| formula | space group | case | observed | method | remark | result |
|---|---|---|---|---|---|---|
| C1 O8 Rb3 V1 | Cm, monoclinic | evaluated at temperature T = 300 K | - | r²SCAN | - | median velocity of the phonons responsible for heat conduction 1.9 km/s |
| Mo7 Ta3 | C2/m, monoclinic | - | - | r²SCAN | - | ΔHf -0.14 eV atom⁻¹ |
| BaY2NiO5 | Immm | - | - | r2SCAN+U | - | thermal-conductivity-weighted median phonon mean free path Λ50 at 300 K (Boltzmann transport, r2SCAN with Hubbard U) 7.5 nm; four-phonon contribution to the total scattering rate of heat-carrying phonons at 300 K (BTE, r2SCAN+U) 12.1 % |
| Ba1 Cu3 P3 | Pm-3n, cubic | - | - | r²SCAN | - | ε″ (interband, 0.5 eV) 46; ε″ (interband, 0.75 eV) 21; ε″ (interband, 1 eV) 30; ε″ (interband, 1.25 eV) 37; ε″ (interband, 1.5 eV) 34; ε″ (interband, 2 eV) 7.5 |
| Mg3 N4 Sn1 Sr1 | Cm, monoclinic | - | - | r²SCAN | - | bulk/shear modulus ratio 1.94; speed of sound (longitudinal) 6.40 km/s; transverse sound velocity 3.54 km/s; average elastic wave velocity vm 3.94 km/s; ΘD 486 K; minimal lattice thermal conductivity (k_min) 1.3 W/m·K |
| In1 O6 V1 Zn2 | C2/c, monoclinic | - | - | r²SCAN | - | Vzz(Zn) -5.40 ×10²¹ V/m²; zinc electric field gradient (EFG) asymmetry parameter 0.95; Zn quadrupolar coupling magnitude 15.9 MHz; frequency of the uppermost Zn NQR line 4.25 MHz; Vzz(In) 26.2 ×10²¹ V/m²; indium electric field gradient (EFG) asymmetry parameter 0.70 |
| Ac2 Cs2 Se6 Zr1 | C2/m, monoclinic | Zr antisite on the Ac site (Zr_{Ac}), defect formation energy minimized over growth conditions | - | r2SCAN+rVV10 with HSE06 band edges | further charges may be stable | defect formation enthalpy with the Fermi energy at midgap -0.30 eV |
| Ba1 Pd3 Sn1 | Imma, orthorhombic | - | - | r²SCAN | - | Drude plasma energy ħΩ_p 3.34 eV; r.m.s. Fermi speed 4.93 ×10⁵ m/s; ρλ 23.1 ×10⁻¹⁶ Ω m²; minimum plasma energy ħω_p 3.30 eV; ħω_p (max) 3.41 eV; figure of merit ρλ along the optimal transport axis 21.8 ×10⁻¹⁶ Ω m² |
| a-Co0.7W0.05B0.25 | - | - | - | r²SCAN | a learned potential made the glass | harmonic phonon specific heat at 500 K 0.440 J/(g K); harmonic phonon specific heat at 600 K 0.448 J/(g K) |
| Ge1 S4 Zn2 | I-42m, tetragonal | evaluated at temperature T = 300 K | - | r²SCAN | - | lattice thermal conductivity 12 W/m·K; kL (no isotope scattering) 13 W/m·K; κL at 100 nm grain size 5.2 W/m·K; thermal diffusivity α (lattice only) 7.2 mm²/s; ρc_v 1.74 MJ/(m³ K); heat-capacity-weighted anharmonic linewidth-to-frequency ratio in percent 1.4 |
| GaB2N2P | I-4m2 | - | - | r²SCAN | - | volume 9.6 A^3/atom |
| C1 Ge1 Si8 | Imm2, orthorhombic | As replacing Si (As_{Si}) (site 5 of 8), 1 of 40 replaced | - | PET-OMat-S (machine-learned potential) | - | substitutional energy 0.17 eV |
| F6 Nb1 Sr1 | R-3m, rhombohedral | - | - | r²SCAN | - | electron effective mass 7.80 m_e |
| Ba7 Cl2 F12 | P-6, hexagonal | - | - | r²SCAN | - | maximum polar LO phonon wavenumber 355 cm^-1 |
| Na2 O3 Pd1 | C2/m, monoclinic | - | - | r²SCAN | - | volume 11.0 A^3/atom |
| copper molybdate (CuMoO4) | P2_1/c, monoclinic | - | - | r2SCAN shifted to the HSE06 gap | - | refractive index at 589 nm normal to the ab plane 2.10; refractive index along the b axis at 589 nm 2.14; refractive index at 589 nm for light polarized along a 2.23 |
| TaCr3Ga2C2 | P3m1 | - | - | r²SCAN | - | bulk resistivity times mean free path along the axis where the product is largest 199 ×10⁻¹⁶ Ω m²; spin polarization of the current -10 % |
| Au2 Cu1 Zn4 | R-3m, rhombohedral | - | - | r²SCAN | - | mean density of states in a window of roughly ±0.2 eV centred on EF 0.264 states/eV per atom |
| ordered CaSi0.5Ge0.5O3 | Fm-3m, cubic | - | - | GGA-PBEsol | - | lowest optical-branch frequency at the BZ center (negative for an imaginary mode) -191.6 cm^-1; mean electronic dielectric constant ε∞ 4.061; directionally averaged long-wavelength refractive index 2.015; signed birefringence (nε − nω) 0.000 |
| ferroelectric sodium nitrite | - | - | formation enthalpy -358.65 kJ/mol (298 K) | AM05 | - | ΔHf -1.09 eV atom⁻¹ |
| Au1 Ga8 Mg2 | P4/mmm, tetragonal | - | - | r²SCAN | - | incompressibility 62 GPa |
| Cs2 H4 Mg1 | I4/mmm, tetragonal | - | - | r²SCAN | - | Vzz(Cs) 2.20 ×10²¹ V/m²; cesium electric field gradient (EFG) asymmetry parameter 0.00; Cs quadrupolar coupling magnitude 0.183 MHz; frequency of the uppermost Cs NQR line 0.039 MHz; Vzz(Mg) -2.16 ×10²¹ V/m²; magnesium electric field gradient (EFG) asymmetry parameter 0.00 |
| Mn4CoIr7 | C2 | - | - | MACE-MPA-0 (machine-learned potential) | not the ground state | ΔHf -0.12 eV atom⁻¹ |
| Ag1 O5 Te2 | C2/c, monoclinic | +1.6% biaxial strain in (001), no Poisson relaxation | - | rev-vdW-DF2 | - | calculated band gap Eg 0.00 eV |